Simulation summary

1. KTl(CN)4 in I41/a: r2SCAN meta-GGA (remark: without LO-TO splitting) top optical phonon 2243 cm-1
2. K4CdP2 in R-3m: PET-MAD-S 1.6 (machine-learned potential) volume 36.0 Å³/atom
3. Zr3O3N2 in Cmcm: r2SCAN with independent particles and HSE06's gap, where absorption reaches 1 per μm (remark: by direct transitions alone, 0.14 eV above the indirect gap) photon energy at which absorption reaches 1 per μm 4.22 eV
4. Zr2Fe3Ni9P7 in P-6, double counting: fixed, kelvin: 600: PBEsol+DMFT at 600 K with a fixed double counting, paramagnetic paramagnet's gap by DMFT 0.0 eV, mass enhancement by DMFT 1.8, electronic heat capacity coefficient γ by DMFT, per formula unit 77.8 mJ/(mol K²), paramagnet's largest lasting local moment along one axis by DMFT 1.1 μB, largest instantaneous local moment along one axis by DMFT 1.99 μB
5. LaRhH in Cmcm: r2SCAN+rVV10 volume 16.4 Å³/atom
6. LiLuSn in P63mc: r2SCAN meta-GGA volume 21.8 Å³/atom
7. Tm2Ni4InAl in Pmm2: DFT (PBEsol) density 9.20 g/cm³, states at Fermi level 0.58 per eV per atom
8. In2GaAlSb4 in P3m1: MACE-MPA-0 (machine-learned potential) lowest optical phonon at the zone centre (negative if imaginary) 31.72 cm⁻¹